DFT results

Fe4 Mg1 Ni1 O8 (R3m) by PBE (remark: doubtful) => net magnetic moment 11.75 μB per formula unit
C1 Mn2 (I4/mcm) by HSE03 (remark: doubtful: it relaxed to a cell whose proportions differ from the given one's by over 8%; another spin order may be lower) => net moment 6.81 μB/formula unit
Np3 O12 Pu1 Rb4 (Fmmm) by r2SCAN => net magnetic moment 0.00 μB/formula unit
Ir1 Ru3 Sb9 Te3 (R3) by r2SCAN => magnetic moment 0.00 μB per formula unit
Cr1 Mo4 Ta1 Te6 (Pm) by r²SCAN+rVV10 => magnetic moment 0.00 μB per formula unit
Ba2 Sb2 Sr1 (P2₁/c) by r²SCAN+rVV10 => magnetic moment per formula unit 0.00 μB
Ge2 Te5 V2 (P3̄m1) by PBE (remark: another spin order may be lower) => net moment per formula unit 4.12 μB
lanthanum cobalt phosphide oxide (P4/nmm) by r2SCAN => net magnetic moment 0.58 μB/formula unit
FeNi12Al3 (P4/mmm) by r2SCAN => magnetic moment per formula unit 8.04 μB
F6 Mo1 Zn1 (C2/m) by HSE06+SOC (remark: other calculations of this phase find no net moment) => net magnetic moment 1.99 μB per formula unit
Ca1 Ir1 (Pm3̄m) by r2SCAN => magnetic moment 0.00 μB per formula unit
hexagonal zirconium ruthenium phosphide by r2SCAN => net moment 0.00 μB/formula unit